First-principles data

| Formula | Space group | Theory | Result |
|---|---|---|---|
| tetragonal Cu₂Au₅Zn | I4/mmm | r2SCAN | ε″ (interband, 3 eV) 8.4; ε″ (interband, 5 eV) 5.0 |
| tetragonal Ti₂MoGe | P4/mmm | r2SCAN | ε″ (interband, 0.5 eV) 43; ε″ (interband, 0.75 eV) 32; ε″ (interband, 1 eV) 34; ε″ (interband, 1.25 eV) 35; ε″ (interband, 1.5 eV) 27; ε″ (interband, 2 eV) 29 |
| tetragonal Ti₄RhCu | P4/mmm | r2SCAN | ε″ (interband, 3 eV) 11; ε″ (interband, 5 eV) 10 |
| tetragonal PdPtAgAl | P4mm | r2SCAN | ε″ (interband, 3 eV) 8.2; ε″ (interband, 5 eV) 5.1 |
| Ti2Ir | I4/mmm | r2SCAN | ε″ (interband, 3 eV) 18; ε″ (interband, 5 eV) 13 |
| hexagonal W₂Rh₃Ir₃ | P-6m2 | r2SCAN | ε″ (interband, 0.5 eV) 69; ε″ (interband, 0.75 eV) 44; ε″ (interband, 1 eV) 36; ε″ (interband, 1.25 eV) 32; ε″ (interband, 1.5 eV) 32; ε″ (interband, 2 eV) 37 |
| orthorhombic Y₃SnS₂ | Immm | r2SCAN | ε″ (interband, 0.5 eV) 13; ε″ (interband, 0.75 eV) 9.0; ε″ (interband, 1 eV) 8.6; ε″ (interband, 1.25 eV) 6.9; ε″ (interband, 1.5 eV) 7.7; ε″ (interband, 2 eV) 8.6 |
| ScPdPt6 | P4/mmm | r2SCAN | ε″ (interband, 0.5 eV) 128; ε″ (interband, 0.75 eV) 82; ε″ (interband, 1 eV) 43; ε″ (interband, 1.25 eV) 35; ε″ (interband, 1.5 eV) 26; ε″ (interband, 2 eV) 25 |